Calculated properties

ordered Ba0.8Ca0.2Se [R-3m, #166] / r²SCAN+rVV10 / F_vib(50 K): 19 meV atom⁻¹ / F_vib(100 K): 12 meV atom⁻¹ / F_vib(200 K): -15 meV atom⁻¹ / F_vib(298 K): -54 meV atom⁻¹ / F_vib(600 K): -219 meV atom⁻¹ / F_vib(1000 K): -498 meV atom⁻¹
U2ZrS5 [Pnma, #62] / r²SCAN / F_vib(50 K): 35 meV atom⁻¹ / F_vib(100 K): 31 meV atom⁻¹ / F_vib(200 K): 14 meV atom⁻¹ / F_vib(298 K): -14 meV atom⁻¹ / F_vib(600 K): -142 meV atom⁻¹ / F_vib(1000 K): -371 meV atom⁻¹